Calculated properties

La<sub>2</sub>AgScTe<sub>5</sub> (space group No. 36) by r²SCAN+rVV10 => energy above hull 29 meV/atom, cohesive energy 4.60 eV/atom, density 6.57 g/cm³, formation energy with spin-orbit coupling -1.440 eV/atom
Ba<sub>4</sub>Sn<sub>3</sub>VO<sub>12</sub> (space group No. 139) by r²SCAN+U => energy above hull 49 meV/atom, density 6.97 g/cm³, formation energy with spin-orbit coupling -2.616 eV/atom
Zr(SeO3)2 (space group P-3m1) by r²SCAN+rVV10 => energy above hull 42 meV/atom, cohesive energy 4.94 eV/atom, density 4.09 g/cm³; vs measured: Zr(SeO3)2 (phase not stated): density = 4.3 g/cm³
C4H10Hg2O6P2 (space group P21/c) by r²SCAN+rVV10 => energy above hull 65 meV/atom, cohesive energy 4.17 eV/atom, density 4.16 g/cm³, formation energy with spin-orbit coupling -0.842 eV/atom
TlBiSnCl<sub>6</sub> (space group No. 102) by r²SCAN+rVV10 => energy above hull 78 meV/atom, cohesive energy 2.97 eV/atom, density 4.15 g/cm³, formation energy with spin-orbit coupling -1.097 eV/atom
SrHgTc<sub>2</sub>O<sub>8</sub> (space group No. 164) by r²SCAN+rVV10 => energy above hull 84 meV/atom, cohesive energy 4.96 eV/atom, density 3.93 g/cm³, formation energy with spin-orbit coupling -1.721 eV/atom
Li<sub>2</sub>PbSiSe<sub>2</sub>S<sub>2</sub> (space group No. 5) by r2SCAN meta-GGA => energy above hull 21 meV/atom, cohesive energy 3.71 eV/atom, density 4.42 g/cm³, formation energy with spin-orbit coupling -0.979 eV/atom
CuCNH<sub>2</sub>S<sub>2</sub> (space group No. 19) by r2SCAN meta-GGA => energy above hull 93 meV/atom, cohesive energy 3.98 eV/atom, density 2.76 g/cm³
ordered Cu<sub>3</sub>Ta<sub>0.5</sub>Nb<sub>0.5</sub>S<sub>4</sub> (space group No. 115) by r2SCAN meta-GGA => energy above hull 0.0 meV/atom, cohesive energy 4.56 eV/atom, density 4.58 g/cm³, formation energy with spin-orbit coupling -0.717 eV/atom, cohesive energy with spin-orbit coupling 4.51 eV/atom
gallium orthotantalate (GaTaO<sub>4</sub>) (space group No. 65) by r2SCAN meta-GGA => energy above hull 30 meV/atom, cohesive energy 6.35 eV/atom, density 8.01 g/cm³, formation energy with spin-orbit coupling -2.655 eV/atom
AmZr2F12 (space group C2/m) by r2SCAN meta-GGA => energy above hull 12 meV/atom, cohesive energy 5.47 eV/atom, density 5.52 g/cm³, formation energy with spin-orbit coupling -3.886 eV/atom
I-aurous bromide by r²SCAN+rVV10 => energy above hull 34 meV/atom, cohesive energy 2.73 eV/atom, density 8.34 g/cm³, formation energy with spin-orbit coupling -0.047 eV/atom; vs measured: AuBr (phase not stated): cohesive energy = 494 kJ/mol (heats of formation), density = 7.9 g/cm³, formation enthalpy = -14 kJ/mol (298 K)